r2SCAN run on Ca3Au4Sn (space group #166) finished: minimum Ca–Au interatomic distance = 3.01 Å, minimum Au–Sn interatomic distance = 3.11 Å
r2SCAN run on TiTa5W6 (space group #71) finished: mean Bader charge on titanium atoms = 1.26 e, mean Bader charge on tantalum atoms = 0.65 e, mean Bader charge on tungsten atoms = -0.75 e
HSE06 run on Zn2SeTe (space group #156), Te_Zn^0 (next to 3 Se and 1 Te), simulation box of 36 atoms finished: computed maximum gap around the Fermi energy = 1.277 eV, computed energy gap between occupied and unoccupied states = 1.277 eV [experimental value: undoped ZnSe0.5Te0.5 (alloy, F-43m): band gap = 2.12 eV]
r2SCAN run on HfAuZn2 (space group P4/mmm) finished: N(EF) = 0.59 per eV per atom
r2SCAN run on yavapaiite-type BaZr(PO4)2 finished: me*[010] = 0.93 mₑ, out-of-plane (⊥ ab) electron effective mass m* = 5.9 mₑ, electron effective mass along the a axis = 35 mₑ
r2SCAN run on Ti2CoAl3 (space group P63/mmc) finished: Ti 3d partial density of states at the Fermi level per eV per Ti atom = 0.67, Co 3d partial density of states at the Fermi level per eV per Co atom = 0.64, Al 3p partial density of states at the Fermi level per eV per Al atom = 0.14
r2SCAN+rVV10 run on MgAsS3 (space group #12), at T = 300 K finished: lattice thermal conductivity along the a axis within a single 100 nm grain = 5.8 W m-1 K-1, grain-interior phonon thermal conductivity parallel to b at 100 nm grain size = 5.5 W m-1 K-1, lattice thermal conductivity along the c axis within a single 100 nm grain = 1.5 W m-1 K-1
r2SCAN+rVV10 run on Sn2(SO4)3 (space group #2) finished: E_above_hull = 5 meV atom⁻¹, cohesion energy = 4.48 eV atom⁻¹, crystallographic density Dx = 3.88 g/cm³, formation energy with SOC = -1.518 eV atom⁻¹
r2SCAN run on Ca6PbO8 (space group Fm-3m) finished: minimum Pb–O interatomic distance = 2.20 Å, minimum Ca–O interatomic distance = 2.40 Å
r2SCAN run on TiAl2Si (space group #139), (112) surface finished: electron work function = 4.3 eV
r2SCAN run on Cu2NiSn (space group #123) finished: total DOS at the Fermi energy calculated with SOC = 0.40 per eV per atom
LDA run on 3C-AlN, (001) in-plane biaxial strain of +1% finished: strain-induced change in total energy = 1.757 meV atom⁻¹, mean biaxial stress (tension positive) = 2.729 GPa
r2SCAN run on Sc3Ag3Ge2Si (space group #189) finished: average atomic basin volume of scandium from Bader analysis = 11.8 Å3, average atomic basin volume of silver from Bader analysis = 20.0 Å3, average atomic basin volume of germanium from Bader analysis = 24.2 Å3, average atomic basin volume of silicon from Bader analysis = 19.0 Å3
r2SCAN run on Sr3Ce2PaN6 (space group #12) finished: Sr phonon band center = 134 1/cm, Ce phonon band center = 139 1/cm, Pa phonon band center = 139 1/cm, N phonon band center = 315 1/cm
r2SCAN run on Y3PtSi3 (space group #44) finished: minimum Pt–Si interatomic distance = 2.33 Å, smallest silicon–silicon separation d_min = 2.45 Å, minimum Y–Si interatomic distance = 2.96 Å
r2SCAN run on NaIn4 (space group #139) finished: V/N = 29 Å^3/atom
r2SCAN+rVV10 run on R-3m MgAl2Se4(0001) covered by Fd-3m LaRh2(111) finished: minimum atom–atom distance between film and substrate = 2.45 Å, dipole potential step across the interface = -0.28 eV
r2SCAN run on RuIrCuAl (space group #99), (110) surface, film thickness 10.1 Å finished: DOS within ~0.2 eV of EF = 0.750 states/eV per atom
r2SCAN run on YAg6Al6 (space group #71) finished: abs. cross section per particle volume (small sphere in water, 400–700 nm) = 12 μm²/μm³, abs. cross section per particle volume (small sphere in water, 700–1350 nm) = 4.9 μm²/μm³
r2SCAN+U+rVV10 run on Bi2CoO5 (space group #26) finished: crystallographic density Dx = 8.76 g/cm³, energy relative to competing phases = 81 meV atom⁻¹
r2SCAN run on Mg3IrAg (space group Cmcm) finished: average atomic basin volume of magnesium from Bader analysis = 6.4 Å3, average atomic basin volume of iridium from Bader analysis = 38.5 Å3, average atomic basin volume of silver from Bader analysis = 27.7 Å3
GW (G0W0 from r2SCAN) run on BaYF5 (space group #15) finished: computed smallest direct gap = 11.58 eV, Z(VBM) = 0.80, quasiparticle residue at the bottom of the conduction band = 0.88, computed band gap in the presence of spin-orbit coupling = 11.58 eV, computed min. direct gap (incl. SOC) = 11.58 eV
r2SCAN with HSE06 band edges run on beta-HfMo2O8 (space group #15), Cl_O, on the 8f position with (x, y, z) = (0.13, 0.46, 0.66) (remark: further charges may be stable) finished: ZPL (h⁺ capture at q = 0) = 2.87 eV, relaxation energy E_rel (hole capture, initial charge 0) = 0.72 eV, average phonon energy ⟨ħω⟩ for hole trapping at a defect of charge 0 = 68 meV, classical NMP hole-capture barrier (initial charge state 0) = 1.61 eV, peak emission energy Eem for hole capture at charge 0 (if radiative) = 2.15 eV, luminescence band width at 300 K for capture of a hole by the defect with charge 0 = 0.56 eV
r2SCAN+U+rVV10 run on Rb2NaMoCl6 (space group Fm-3m) finished: electron effective mass mn* (density of states) = 1.1 mₑ, effective density of states for electrons at T = 300 K = 3e+19 cm⁻³, CB1–CB2 separation within the CBM spin channel = 0.24 eV, hole effective mass = 2.2 mₑ, m*_DOS,h = 3.3 mₑ, Nv at 300 K = 1.5e+20 cm⁻³